Simulation summary

Li3O12P3V2 in #148 | r²SCAN+U | unit cell volume (hexagonal axes): 1356 Å³ | number of atoms in the cell: 120
MnSiSrTe4 in #82 | PBEsol | unit cell volume (14 atoms): 444.5 Å³
B2C2Ta3 in #187 | r2SCAN | unit cell volume: 71.61 Å³ | number of formula units Z: 1
MoSi2O7 in P21 | r²SCAN+rVV10 | unit cell volume (Z = 8): 1025 Å³ | volume per atom: 12.81 Å³
Al2PSb in R3m | HISS | unit cell volume (hexagonal axes): 586.3 Å³ | number of atoms in the cell: 24
Bi12Ru4Sr in #204 | r²SCAN+rVV10 | unit cell volume (34 atoms): 910.5 Å³
AgAl2LaPt2 in #66 | PET-OMAD-S (machine-learned potential) | unit cell volume: 442.0 Å³ | number of formula units Z: 4
Ba2BiO6Ta in #25 | PBE | unit cell volume: 182.8 Å³ | number of atoms in the cell: 10 | volume per atom: 18.28 Å³
Na3NbSe4 in I-43m | PBE | unit cell volume: 423.8 Å³ | number of formula units Z: 2
S2Zr in #14 | PET-MAD-S 1.6+D3(BJ) (machine-learned potential) | unit cell volume (12 atoms): 246.1 Å³ | volume per atom: 20.51 Å³
Co2GaLa2Si in #99 | r2SCAN | unit cell volume: 124.6 Å³ | number of formula units Z: 1
Pb2HfTiO6 in Cm | r2SCAN | unit cell volume: 283.3 Å³ | number of formula units Z: 2